- Ca$_{2}$Ru$_{2}$C$_{3}$ (space group P2$_{1}$/c, monoclinic): r2SCAN imaginary part of the dielectric constant due to interband transitions at 0.5 eV 30, imaginary part of the dielectric constant due to interband transitions at 0.75 eV 22, imaginary part of the dielectric constant due to interband transitions at 1 eV 14, imaginary part of the dielectric constant due to interband transitions at 1.25 eV 13, imaginary part of the dielectric constant due to interband transitions at 1.5 eV 15, imaginary part of the dielectric constant due to interband transitions at 2 eV 17
- Ti$_{5}$Cu (space group P-62m, hexagonal): r2SCAN imaginary part of the dielectric constant due to interband transitions at 3 eV 15, imaginary part of the dielectric constant due to interband transitions at 5 eV 7.2
- WPd$_{4}$Pt (space group P2/m, monoclinic): r2SCAN imaginary part of the dielectric constant due to interband transitions at 0.5 eV 117, imaginary part of the dielectric constant due to interband transitions at 0.75 eV 82, imaginary part of the dielectric constant due to interband transitions at 1 eV 59, imaginary part of the dielectric constant due to interband transitions at 1.25 eV 48, imaginary part of the dielectric constant due to interband transitions at 1.5 eV 39, imaginary part of the dielectric constant due to interband transitions at 2 eV 32
- Sr$_{3}$Au$_{4}$Ge$_{4}$ (space group Immm, orthorhombic): r2SCAN imaginary part of the dielectric constant due to interband transitions at 0.5 eV 48, imaginary part of the dielectric constant due to interband transitions at 0.75 eV 52, imaginary part of the dielectric constant due to interband transitions at 1 eV 38, imaginary part of the dielectric constant due to interband transitions at 1.25 eV 32, imaginary part of the dielectric constant due to interband transitions at 1.5 eV 24, imaginary part of the dielectric constant due to interband transitions at 2 eV 11